Calculated properties

α-In2Se3 monolayer (tetrahedral In down) supported on Ru(11-20); r2SCAN+rVV10 (remark: the sheet didn't stay whole); rigid work of separation 4.807 J/m2; interlayer distance 1.418 Å; work function Φ of the contact 4.453 eV; change in E_vac after adding the 2D layer 0.636 eV
PbI2 monolayer supported on PdTe2; r2SCAN+rVV10; rigid work of separation 0.195 J/m2; interlayer distance 3.66 Å; work function Φ of the contact 4.80 eV; change in E_vac after adding the 2D layer -0.138 eV
GaS monolayer supported on VS2; r2SCAN+rVV10; rigid work of separation 0.253 J/m2; interlayer distance 3.36 Å; work function Φ of the contact 5.68 eV; change in E_vac after adding the 2D layer -0.221 eV
monolayer phosphorene on NiAl(110); r2SCAN+rVV10; rigid work of separation 1.45 J/m2; interlayer distance 2.28 Å; work function Φ of the contact 4.88 eV; change in E_vac after adding the 2D layer -0.270 eV